1. tetragonal indium silver gallium sulfide (In3AgGa4S8) (P4/m): PBEsol (remark: doubtful) extinction coefficient at 589 nm 0.567
2. orthorhombic ordered Si0.5Ge0.375Sn0.125 (Cmm2): PBEsol (remark: doubtful) extinction coefficient at 589 nm 1.151
3. K2PbSnGeTe4 (Cm): r²SCAN (remark: doubtful: two programs disagree under PBEsol) extinction coefficient at 589 nm 1.235
4. tetragonal ordered Cd0.8Zn0.2S (I-4m2): rSCAN (remark: doubtful) extinction coefficient at 589 nm 0.273
5. orthorhombic ordered Ta3Al0.5Ga0.5 (Amm2), (1,1) superlattice: r²SCAN (remark: doubtful: two programs disagree under PBEsol) extinction coefficient at 589 nm 3.376, extinction coefficient at 193 nm 2.388
6. cubic titanium cobalt iridium phosphide (Ti4Co3IrP4) (P-43m), using the Ti4Co3IrAs4 cell parameters: HSE06 (remark: doubtful: two programs disagree under PBEsol) extinction coefficient at 589 nm 0.010
7. orthorhombic lead sulfide (PbS) (Cmcm), at 4 gigapascals: rev-vdW-DF2 (remark: doubtful) extinction coefficient at 589 nm 1.515